Computed values

* Mg4RhAg intermetallic (P4/mmm): MACE-MPA-0 (machine-learned potential) lowest zone-center optical phonon frequency (negative if imaginary) 73.73 cm-1
* F-43m InAs(111)A on a Fm-3m BaF2(111) substrate, coincidence cell 2: r2SCAN+rVV10 with HSE06 band edges valence band lineup (InAs measured from BaF2) 5.57 eV, conduction band lineup (InAs measured from BaF2) -2.97 eV
* silver beryllium tin selenide Ag2BeSnSe4 (I-4): r2SCAN+rVV10 shear elastic modulus 15.7 GPa, modulus of elasticity 43.3 GPa, negative ratio of transverse to axial strain 0.38, ρ_calc 5.68 g cm⁻³, bulk modulus of elasticity 58.5 GPa, universal anisotropy factor AU 0.62
* Pt4Au5 intermetallic (I4/mmm), neutral hydrogen in an interstitial position (H_i), 27-atom cell: r2SCAN density of states N(E) averaged over approximately EF ± 0.4 eV 0.638 states/eV per atom
* Cs2PbO2 (P-1): r2SCAN+rVV10 computed direct band gap 2.09 eV, computed band gap with SOC 2.08 eV
* tantalum oxide TaO (P4/nmm), on the lattice of VO: MS-PBEl density of states N(E) averaged over approximately EF ± 0.2 eV 0.369 states/eV per atom, average Fermi velocity 6.677 10⁵ m/s
* bismuth titanium nitride BiTi11N11 (P4/nmm): r2SCAN enthalpy of formation -1.80 eV/atom
* CdZn4Te4S (Imm2), electron carriers: r2SCAN + spin-orbit coupling largest ratio of power factor to scattering time at 600 K with a thermopower of at least 100 μV/K in magnitude 3.7 ×10¹⁰ W/(m K² s), largest ratio of power factor to scattering time at 900 K with a thermopower of at least 100 μV/K in magnitude 7.9 ×10¹⁰ W/(m K² s)
* palladium boride Pd5B2 (C2/c), (311) slab: r2SCAN vacuum work function 4.82 eV
* BaSrCa2Pt intermetallic (P4/mmm): r2SCAN total magnetic moment per atom 0.12 μ_B/atom
* indium oxide In2O3 (R3m): r2SCAN energy above hull (E_hull) 109 meV atom⁻¹, E_coh 4.41 eV/atom, ρ_calc 6.87 g cm⁻³; vs experiment: In2O3 (Ia-3): density = 7.2 g/cm³; In2O3 (cubic, Ia-3): cohesive energy = 2152 kJ/mol (atomization energy at 0 K)
* palladium platinum sulfide PdPtS4 (Fdd2): PET-OMat-S (machine-learned potential) volume per atom 18.0 Å³ per atom
* ZrTa2SnC2 (P-3m1): r2SCAN ρ_calc 10.99 g cm⁻³, E_compound − E_competing phases 64 meV atom⁻¹, E_coh 7.33 eV/atom, total DOS at the Fermi energy 0.23 per eV per atom
* Fe8B3C (P422): r2SCAN (remark: doubtful) volume per atom 9.1 Å³ per atom
* rubidium potassium vanadium fluoride RbK2VF6 (P2_1/c): HSE06 computed direct band gap 3.75 eV
* Hf2In (P63/mmc): r2SCAN reflectance at 450 nm 46 %, reflectance at 550 nm 50 %, reflectance at 633 nm 46 %, reflectance at 650 nm 47 %